In5Sc (Cmmm); r²SCAN; energy above hull: 82 meV/atom; cohesive energy: 2.86 eV/atom; states at Fermi level: 0.52 per eV per atom; unenhanced Sommerfeld coefficient: 7.38 mJ/(mol K²); density: 7.15 g/cm³
Zr2NiAs2 (P63/mmc); r²SCAN; energy above hull: 0.0 meV/atom; cohesive energy: 5.50 eV/atom; states at Fermi level: 0.16 per eV per atom; unenhanced Sommerfeld coefficient: 1.90 mJ/(mol K²); density: 7.41 g/cm³
CoRhRu (I4mm); PBEsol+DMFT; electronic heat capacity coefficient γ: 13.878 mJ/(mol K²)
CMn3 (Pnma); r²SCAN; energy above hull: 98 meV/atom; cohesive energy: 4.30 eV/atom; states at Fermi level: 0.54 per eV per atom; unenhanced Sommerfeld coefficient: 5.08 mJ/(mol K²); density: 6.84 g/cm³; vs expt.: density 7.53 g/cm³ (X-ray)
KAgCO3 (Ibca); r²SCAN; isochoric heat capacity (50 K): 33.6 J/(mol K); isochoric heat capacity (100 K): 66.0 J/(mol K); isochoric heat capacity (200 K): 91.2 J/(mol K); isochoric heat capacity (298 K): 105.0 J/(mol K); isochoric heat capacity (600 K): 129.0 J/(mol K); isochoric heat capacity (1000 K): 140.4 J/(mol K)
CaO2SSn (P4mm); r²SCAN; vibrational entropy (50 K): 6.5 J/(mol K); vibrational entropy (100 K): 27.5 J/(mol K); vibrational entropy (200 K): 74.0 J/(mol K); vibrational entropy (298 K): 112.0 J/(mol K); vibrational entropy (600 K): 190.5 J/(mol K); vibrational entropy (1000 K): 252.0 J/(mol K)
Ni2Al3 with Pb on 2 of 12 Al sites; r²SCAN (remark: it fails the test of stability); volume change on forming from the elements: -5.00 %; heat of formation: -0.455 eV/atom; energy above competing phases: 0.13 eV/atom
CaF6GaLi (P-31c); r²SCAN; vibrational entropy (50 K): 11.7 J/(mol K); vibrational entropy (100 K): 47.7 J/(mol K); vibrational entropy (200 K): 129.6 J/(mol K); vibrational entropy (298 K): 198.0 J/(mol K); vibrational entropy (600 K): 340.2 J/(mol K); vibrational entropy (1000 K): 450.9 J/(mol K)
Zr3TiAs4 (P3m1), at 7.5 GPa; PBEsol+DMFT; electronic heat capacity coefficient γ: 6.704 mJ/(mol K²)
BLaRh4 (P6/mmm); r²SCAN; energy above hull: 45 meV/atom; cohesive energy: 5.88 eV/atom; states at Fermi level: 0.99 per eV per atom; unenhanced Sommerfeld coefficient: 14.04 mJ/(mol K²); density: 9.95 g/cm³
Ba3O9ScTa2 (P-3m1); r²SCAN; energy above hull: 16 meV/atom; cohesive energy: 6.82 eV/atom; states at Fermi level: 0.21 per eV per atom; unenhanced Sommerfeld coefficient: 7.5 mJ/(mol K²); density: 7.67 g/cm³; formation energy with spin-orbit coupling: -3.378 eV/atom
ordered Mg0.8Zn0.2Se (R3m); r2SCAN+rVV10; isochoric heat capacity (50 K): 14.8 J/(mol K); isochoric heat capacity (100 K): 29.0 J/(mol K); isochoric heat capacity (200 K): 42.0 J/(mol K); isochoric heat capacity (298 K): 46.0 J/(mol K); isochoric heat capacity (600 K): 48.8 J/(mol K); isochoric heat capacity (1000 K): 49.6 J/(mol K)
C2SbZr4 (Cmcm); r²SCAN; energy above hull: 68 meV/atom; cohesive energy: 6.65 eV/atom; states at Fermi level: 0.29 per eV per atom; unenhanced Sommerfeld coefficient: 4.83 mJ/(mol K²); density: 7.00 g/cm³; formation energy with spin-orbit coupling: -0.863 eV/atom
Fe4MoSc (F-43m); r²SCAN; energy above hull: 149 meV/atom; cohesive energy: 4.66 eV/atom; states at Fermi level: 1.10 per eV per atom; unenhanced Sommerfeld coefficient: 15.54 mJ/(mol K²); density: 7.36 g/cm³
O6PdRb2Tl2 (C2/m); r²SCAN; vibrational entropy (50 K): 38 J/(mol K); vibrational entropy (100 K): 101 J/(mol K); vibrational entropy (200 K): 209 J/(mol K); vibrational entropy (298 K): 295 J/(mol K); vibrational entropy (600 K): 469 J/(mol K); vibrational entropy (1000 K): 605 J/(mol K)
BaF12Rb2V3 (C2/m); r2SCAN+U; energy above hull: 21 meV/atom; states at Fermi level: 0.18 per eV per atom; unenhanced Sommerfeld coefficient: 7.6 mJ/(mol K²); density: 3.89 g/cm³
Ba3O6Zr2 (I4/mmm); r2SCAN, harmonic; ratio of the lowest phonon gap's upper edge to its lower (1 if there is no gap) by r2SCAN: 1.11; zero-point energy by r2SCAN: 45.0 meV per atom; vibrational entropy at 298 K by r2SCAN: 312 J/(mol K)
La6Rh3C (P21/c); r²SCAN; energy above hull: 75 meV/atom; cohesive energy: 5.27 eV/atom; states at Fermi level: 0.68 per eV per atom; unenhanced Sommerfeld coefficient: 16.1 mJ/(mol K²); density: 7.13 g/cm³
Al8Cu4Mg (I4/mmm); r²SCAN; energy above hull: 51 meV/atom; cohesive energy: 3.69 eV/atom; states at Fermi level: 0.23 per eV per atom; unenhanced Sommerfeld coefficient: 7.0 mJ/(mol K²); density: 4.28 g/cm³
MgHfPt2Bi2 (I-42d); r²SCAN; energy above hull: 0.0 meV/atom; cohesive energy: 4.72 eV/atom; states at Fermi level: 0.05 per eV per atom; unenhanced Sommerfeld coefficient: 0.66 mJ/(mol K²); density: 12.32 g/cm³; formation energy with spin-orbit coupling: -0.658 eV/atom
NiInTe2 (I-42d); r2SCAN+rVV10; energy above hull: 98 meV/atom; cohesive energy: 3.37 eV/atom; states at Fermi level: 0.53 per eV per atom; unenhanced Sommerfeld coefficient: 4.96 mJ/(mol K²); density: 6.23 g/cm³; formation energy with spin-orbit coupling: -0.220 eV/atom
Mg4BeSi10O25 (Cmme), temperature: 300; self-consistent phonons (a learned potential corrected by r2SCAN, on DFT's structure as the potential relaxed it when warm); vibrational entropy at 300 K by SCPH in a potential corrected to r2SCAN: 572 J/(mol K); anharmonicity σ, without zero-point motion, at 300 K by SCPH in a potential corrected to r2SCAN: 0.20
B2NiO6Pt (R-3); r2SCAN+U; isochoric heat capacity (50 K): 12 J/(mol K); isochoric heat capacity (100 K): 47 J/(mol K); isochoric heat capacity (200 K): 109 J/(mol K); isochoric heat capacity (298 K): 150 J/(mol K); isochoric heat capacity (600 K): 209 J/(mol K); isochoric heat capacity (1000 K): 232 J/(mol K)
Cl8MnPbTl2 (P2/m); r2SCAN+U+rVV10; energy above hull: 121 meV/atom; states at Fermi level: 0.27 per eV per atom; unenhanced Sommerfeld coefficient: 7.7 mJ/(mol K²); density: 4.70 g/cm³; formation energy with spin-orbit coupling: -1.078 eV/atom
Ca2Se3Zn (Cc); r2SCAN+rVV10, harmonic, at constant volume; harmonic heat capacity at 298 K by r2SCAN: 142.2 J/(mol K)
Pd3Al (Pm-3m); PBEsol+DMFT; electronic heat capacity coefficient γ: 6.004 mJ/(mol K²)
a-C0.9Si0.1 (3.299 g/cm3); r2SCAN+rVV10 (remark: a learned potential made the glass; the glass is under strong stress); vibrational entropy at 300 K: 0.564 k_B per atom; zero-point energy: 159 meV/atom
Y2ScPt9 (P4/mmm); r²SCAN; energy above hull: 5 meV/atom; cohesive energy: 6.35 eV/atom; states at Fermi level: 0.74 per eV per atom; unenhanced Sommerfeld coefficient: 21.0 mJ/(mol K²); density: 16.39 g/cm³; formation energy with spin-orbit coupling: -1.031 eV/atom
RhIrGa2 (P4/mmm); r²SCAN; energy above hull: 1 meV/atom; cohesive energy: 5.14 eV/atom; states at Fermi level: 0.34 per eV per atom; unenhanced Sommerfeld coefficient: 3.20 mJ/(mol K²); density: 13.18 g/cm³; formation energy with spin-orbit coupling: -0.569 eV/atom
ordered Mg0.25Hg0.25Cd0.5S (I-42m); r2SCAN+rVV10; isochoric heat capacity (50 K): 16.4 J/(mol K); isochoric heat capacity (100 K): 28.6 J/(mol K); isochoric heat capacity (200 K): 41.4 J/(mol K); isochoric heat capacity (298 K): 45.6 J/(mol K); isochoric heat capacity (600 K): 48.8 J/(mol K); isochoric heat capacity (1000 K): 49.4 J/(mol K)
Ru2TaGe (I4/mmm); r²SCAN; energy above hull: 77 meV/atom; cohesive energy: 6.46 eV/atom; states at Fermi level: 0.42 per eV per atom; unenhanced Sommerfeld coefficient: 4.00 mJ/(mol K²); density: 12.85 g/cm³; formation energy with spin-orbit coupling: -0.358 eV/atom
Cu4S3 (I41/amd); PBEsol+DMFT; electronic heat capacity coefficient γ: 11.914 mJ/(mol K²)